Calculated properties

Compound  Space group  Method  Result
C3H8BrNPd  P21/c  r²SCAN+rVV10  volume of the unit cell (56 atoms) 594.7 Å³
Ba2PtAu2  Cmcm  DFT (r2SCAN)  volume of the unit cell (Z = 4) 582.0 Å³; volume per atom 29.10 Å³
In5SnSb2AsTe  P1  DFT-PBEsol  cell volume V 337.4 Å³; number of atoms in the cell 10
half-Heusler LiMgBi  -  DFT (r2SCAN)  unit cell volume 312.3 Å³; number of atoms in the cell 12